Computed values

Q: What does DFT (r2SCAN) give for CuFeSe2 in P-42m?
A: The largest atom-resolved magnetic moment is 3.29 Bohr magnetons, the μ_0M_s is 0.00 T and the energy of the lowest non-ferromagnetic order relative to the ferromagnetic state is -374 meV per magnetic atom.

Q: What does DFT (r2SCAN) give for Co<sub>5</sub>InGa<sub>4</sub> in #123?
A: The largest atom-resolved magnetic moment is 0.90 Bohr magnetons, the μ_0M_s is 0.09 T and the modulus of the electron spin polarization P(E<sub>F</sub>) is 8 %.